First-principles data

Crystal  Symmetry  Functional  Result
AmLaRa2O6  I4/m  r2SCAN shifted to the HSE06 gap  long-wavelength limit of the optical refractive index n_∞ 2.09; electronic contribution to the dielectric constant 4.35; refractive index n (λ = 589 nm) 2.15; long-wavelength birefringence 0.023; birefringence at a wavelength of 589 nm 0.027; Abbe number 23
wurtzite-stannite HgCu2GeS4  -  r²SCAN  NN Ge–S separation 2.25 angstrom; NN Cu–S separation 2.29 angstrom; NN Hg–S separation 2.55 angstrom